DFT (PBEsol) predicts that tetragonal BaNi₂B₂ in No. 139 has a cell volume V (Z = 2) of 146.6 Å³ and a volume per atom of 14.66 Å³.

DFT (PBE) gives rhombohedral YTaC₂ in No. 166 a unit cell volume (hexagonal axes) of 157.8 Å³ and a number of formula units Z of 3.

DFT (PBEsol) gives rhombohedral SnTe in No. 160 a unit cell volume (hexagonal axes) of 186.6 Å³, a number of formula units Z of 3 and a volume per atom of 31.10 Å³.

r2SCAN meta-GGA gives monoclinic Pd₈AuAl₂ in No. 12 a volume of the conventional unit cell of 327.4 Å³ and a number of atoms in the cell of 22.

DFT (PBEsol) gives monoclinic Ta₃Ge₅As in No. 5 a unit cell volume (18 atoms) of 286.0 Å³.

rVV10 predicts that MgMn2Cl6 in C2/m (remark: not the ground state) has a unit cell volume of 408.4 Å³ and a number of formula units Z of 2.

DFT (PBEsol) predicts that Li8GeO6 in R-3 has a unit cell volume (hexagonal axes, Z = 3) of 361.5 Å³.

PET-MAD-S 1.6 (machine-learned potential) gives tetragonal BaNi₂PAs in No. 107 a unit-cell volume (10 atoms) of 192.0 Å³.

HSE12s predicts that Eu4As2O in I4/mmm has a conventional cell volume (14 atoms) of 377.6 Å³.

HSE06 hybrid DFT gives Sc4Pt2CuCd in C2/m a unit cell volume (16 atoms) of 295.3 Å³.

revPBE+D3 gives TmAu3 in Pmmn a unit cell volume (Z = 2) of 148.4 Å³.

DFT (PBE) gives tetragonal LuV₂Zn₉ in No. 141 a unit cell volume (48 atoms) of 773.3 Å³.

r2SCAN+rVV10 gives Al2BiSb in R3m a volume of the conventional unit cell (hexagonal axes, Z = 3) of 365.5 Å³ and a volume per atom of 30.46 Å³.

MACE-MPA-0 (machine-learned potential) predicts that tetragonal LaCuOSe in No. 129 has a unit cell volume of 147.2 Å³, a number of atoms in the cell of 8 and a volume per atom of 18.40 Å³.

r2SCAN+rVV10 gives rhombohedral CsIn₄Bi₃ in No. 167 a cell volume (hexagonal axes, 48 atoms) of 1834 Å³.

r2SCAN meta-GGA gives monoclinic Mg₂Pd₃As in No. 12 a unit-cell volume of 186.9 Å³ and a number of formula units Z of 2.

PET-OMat-S (machine-learned potential) predicts that trigonal HfWSi₂C₄ in No. 156 has a unit cell volume (8 atoms) of 99.82 Å³ and a volume per atom of 12.48 Å³.

AM05 gives CsCl-type ScAg a volume of the unit cell of 38.72 Å³ and a number of formula units Z of 1.

r2SCAN meta-GGA predicts that tetragonal Ni₅B₃ in No. 130 has a volume of the conventional unit cell (Z = 4) of 273.6 Å³.

r2SCAN meta-GGA predicts that orthorhombic PtZn₂ in No. 62 has a unit cell volume (Z = 4) of 170.3 Å³.

r2SCAN meta-GGA predicts that tetragonal MgGaRhO₄ in No. 91 has a unit-cell volume (28 atoms) of 292.6 Å³.

optB88-vdW gives orthorhombic AuAsTe in No. 29 a unit cell volume (12 atoms) of 318.7 Å³ and a volume per atom of 26.56 Å³.

r2SCAN+rVV10 predicts that KCr3S5 in C2/m has a volume of the conventional unit cell of 676.8 Å³, a number of formula units Z of 4 and a volume per atom of 18.80 Å³.

DFT (PBE) gives rhombohedral KPt₂S₃ in No. 166 a cell volume V (hexagonal axes, 36 atoms) of 867.6 Å³.

HSE06 hybrid DFT gives costibite (CoSbS) a unit cell volume (6 atoms) of 101.1 Å³.

r2SCAN meta-GGA predicts that trigonal ZrPd₂P₂ in No. 164 has a unit cell volume (5 atoms) of 82.80 Å³.

optB86b-vdW gives trigonal CaZn₂Sb₂ in No. 164 a unit-cell volume of 127.1 Å³ and a number of formula units Z of 1.

r2SCAN+SOC predicts that hexagonal Cu₆SnGe in No. 187 has a conventional cell volume of 106.0 Å³ and a number of formula units Z of 1.

PET-OMAD-S (machine-learned potential) predicts that orthorhombic Mo₂PtAg in No. 25 has a cell volume (Z = 1) of 60.92 Å³ and a volume per atom of 15.23 Å³.

SevenNet-l3i5 (machine-learned potential) gives orthorhombic LaMoSb₃ in No. 57 a unit cell volume of 522.5 Å³ and a number of formula units Z of 4.

DFT (PBE) predicts that trigonal Th₂Al₃C₄ in No. 156 has a cell volume of 132.8 Å³ and a number of atoms in the cell of 9.

r2SCAN meta-GGA predicts that monoclinic KHf(CO₃)(PO₄) in No. 4 has a conventional cell volume of 335.9 Å³ and a number of formula units Z of 2.